## C8H4Cu2IN5 (C2/c)
r2SCAN+rVV10 results
average atomic basin volume of copper from Bader analysis: 13.4 Å^3
average atomic basin volume of carbon from Bader analysis: 10.2 Å^3
average atomic basin volume of nitrogen from Bader analysis: 12.3 Å^3
average atomic basin volume of hydrogen from Bader analysis: 6.0 Å^3
average atomic basin volume of iodine from Bader analysis: 43.9 Å^3

## Mn5Si (manganese silicide) (Cmmm)
GGA-PBEsol results
V/N: 11 Å³/atom

## Na2Ga2SSe3 (C2)
GGA-PBEsol results
formation energy per atom: -0.9 eV/atom

## Fr2EuBr4 (I4/mmm)
r2SCAN+rVV10 results
m(Eu): 6.87 μB

## BaTa2O6 (barium tantalum oxide) (C2/m)
r²SCAN results
46 component of the elastic stiffness tensor in Voigt notation: 14.2 GPa

## ZrTi2Pt4Sb4 (zirconium titanium platinum antimonide) (I-42m)
r²SCAN results
effective mass of holes in the a–b plane: 0.97 m_e
m_h* (∥ c): 1.4 m_e

## CoGeRuO6 (P-31c), at 600 K
r2SCAN+U results
remark: metallic, and in good metals electrons carry most of the heat; the lattice part leaves out scattering by electrons, so may be too high
lattice thermal conductivity: 4.1 W/m·K
lattice contribution to thermal conductivity in the isotopically pure limit: 4.1 W/m·K
lattice contribution to the thermal conductivity with 100 nm grains: 3.2 W/m·K
lattice heat diffusivity: 1.1 mm²/s
volumetric specific heat at constant volume: 3.73 MJ/(m³ K)
anharmonic phonon linewidth as a percentage of phonon frequency (weighted by heat capacity): 4.0

## NiS (nickel sulfide) (P63/m)
r²SCAN results
bulk elastic modulus: 88 GPa
measured: NiS (phase not stated): bulk modulus = 156 GPa